Computed values

tetragonal SrPt<sub>2</sub>SnGe (P4/nmm) by r²SCAN+SOC → ΔE<sub>f</sub> -0.83 eV/atom
triclinic C<sub>22</sub>H<sub>8</sub>S<sub>6</sub> (P-1) by HSE06+D3 → theoretical smallest valence-to-conduction band gap at the same k-point 1.575 eV
Ba2PtO3 (Immm), holes by r²SCAN+SOC (remark: The undoped crystal's own electrons and holes change the coefficient by 10 μV/K or more up to 10¹⁸ per cm³ at 300 K, up to 10²⁰ at 600 K and up to 10²⁰ at 900 K, and the second set's often at heavier doping and lower temperature too. Those values, of which some even have their sign reversed, hang on the gap, and on giving electrons and holes the same relaxation time. r2SCAN usually makes a gap too narrow. HSE06 gives these bands a gap of 1.71 eV) → absolute Seebeck coefficient S(T = 300 K) at doping level N = 1e+18 cm⁻³ 620 uV/K, absolute Seebeck coefficient S(T = 300 K) at doping level N = 1e+19 cm⁻³ 437 uV/K, absolute Seebeck coefficient S(T = 300 K) at doping level N = 1e+20 cm⁻³ 241 uV/K, absolute Seebeck coefficient S(T = 300 K) at doping level N = 1e+21 cm⁻³ 78 uV/K
cubic Fe<sub>2</sub>NbSn (Fm-3m) by DFT (r2SCAN) → ε″ (interband, 3 eV) 24, ε″ (interband, 5 eV) 11
orthorhombic Gd<sub>3</sub>ONTe<sub>2</sub> (Pnma) by DFT (r2SCAN) → energy separation to the next valence band of the same spin 0.00 eV
tetragonal PbSnTe<sub>2</sub>(110) surface (P4/mmm), top layer PbSnTe<sub>2</sub>, then PbSnTe<sub>2</sub> by r²SCAN+rVV10 → surface energy 0.33 J/m²
trigonal Mg<sub>2</sub>Zn<sub>2</sub>SSe<sub>3</sub> (P3m1) by DFT (PBEsol) → lowest optical phonon frequency at Γ (imaginary shown as negative) 38.54 1/cm
trigonal CdCoIO<sub>6</sub> (P312) by r²SCAN shifted to the HSE06 gap → ordinary index n<sub>o</sub> at 589 nm (E ⊥ c) 2.21, refractive index n<sub>c</sub> at 589 nm 2.01
tetragonal NbAu<sub>4</sub> (I4/mmm) by DFT (r2SCAN) → volume-normalised absorption cross-section of a small spherical particle in water over 400–700 nm 18 μm²/μm³, volume-normalised absorption cross-section of a small spherical particle in water over 700–1350 nm 3.6 μm²/μm³
monoclinic ordered In<sub>1.75</sub>Ga<sub>0.25</sub>O<sub>3</sub> (C2/c) by DFT (r2SCAN) → C<sub>46</sub> 0.6 GPa
monoclinic silver(I) carbonate, fluorine on the oxygen site, site 4f at 0.29 0.63 0.41, in equilibrium with the phases into which the crystal would decompose by r²SCAN with HSE06 band edges (remark: further charges may be stable) → defect formation energy at the valence band maximum (q = -1) 4.09 eV
tetragonal Ce<sub>3</sub>Ni<sub>2</sub>B<sub>2</sub>N<sub>3</sub> (I4/mmm) by DFT (r2SCAN) → occupation n_5d per Ce atom 1.8, E<sub>F</sub>-referenced center of mass of the occupied Ce 5d partial DOS -3.16 eV, occupation n_4f per Ce atom 1.0, E<sub>F</sub>-referenced center of mass of the occupied Ce 4f partial DOS -1.00 eV, occupation n_3d per Ni atom 8.7, E<sub>F</sub>-referenced center of mass of the occupied Ni 3d partial DOS -2.48 eV